Q: What does r²SCAN+SOC give for monoclinic Sr$_{3}$Ge$_{2}$N$_{2}$ in P2$_{1}$/m (remark: The undoped crystal's own electrons and holes change the coefficient by 10 μV/K or more up to 10²¹ per cm³ at 300 K, up to 10²¹ at 600 K and up to 10²¹ at 900 K, and the second set's often at heavier doping and lower temperature too. Those values, of which some even have their sign reversed, hang on the overlap, and on giving electrons and holes the same relaxation time. r2SCAN can close a real gap. HSE06 gives these bands no gap)?
A: The S (undoped, third-best conducting axis, 300 K) is 0 μV K⁻¹, the S (undoped, third-best conducting axis, 600 K) is -1 μV K⁻¹ and the S (undoped, third-best conducting axis, 900 K) is -2 μV K⁻¹.

Task: estimate the r²SCAN result for a neutral vacancy on the Ga sublattice (V$_{\mathrm{Ga}}$) in cubic ScRh$_{2}$Ga in Fm$\bar{3}$m.
Answer: vacancy-induced change in total magnetic moment 0.00 μB

Task: estimate the HSE06+SOC result for trigonal La$_{2}$GeI$_{2}$ in P$\bar{3}$m1.
Answer: intrinsic σ/τ along the a axis at 300 K 0.00010 ×10¹⁸ per Ω m s, intrinsic σ/τ along the a axis at 600 K 0.075 ×10¹⁸ per Ω m s, intrinsic σ/τ along the a axis at 900 K 0.93 ×10¹⁸ per Ω m s, undoped electrical conductivity over relaxation time along the c axis at 300 K 2e-05 ×10¹⁸ per Ω m s, undoped electrical conductivity over relaxation time along the c axis at 600 K 0.011 ×10¹⁸ per Ω m s and undoped electrical conductivity over relaxation time along the c axis at 900 K 0.10 ×10¹⁸ per Ω m s

Q: What does r²SCAN with HSE06 band edges give for a Cr-for-Y substitution (Cr$_{\mathrm{Y}}$) in orthorhombic YBO$_{2}$Se in Cmc2$_{1}$ (remark: further charges may be stable)?
A: The spectral width of the emission at T = 300 K (h⁺ capture, initial q = -1) is 0.48 eV.

Q: What does r²SCAN+U give for orthorhombic MnSO$_{4}$ in Pmn2$_{1}$ (at 300 kelvin)?
A: The 3rd-order/2nd-order force ratio in percent for thermal displacements with classical statistics is 13, the four-phonon percentage of the total scattering rate of heat-carrying phonons is 14 and the wave-like tunneling share of κ$_{L}$ in percent is 10.

Task: estimate the r²SCAN+SOC result for electron transport in orthorhombic ScSbO$_{4}$ in Cmmm.
Answer: maximum PF/τ at 300 K 2.6 ×10¹⁰ W/(m K² s), maximum PF/τ at 600 K 7.4 ×10¹⁰ W/(m K² s) and maximum PF/τ at 900 K 15 ×10¹⁰ W/(m K² s)

Q: What does r²SCAN give for the (101) surface of Li2Al3AsS4 in I-4m2?
A: The E$_{surf}$ is 0.81 J/m^2.

Q: What does r²SCAN+rVV10 give for SrSc2Se4 in P2/m?
A: The closest Sc–Se contact distance is 2.66 Å and the closest Sr–Se contact distance is 3.04 Å.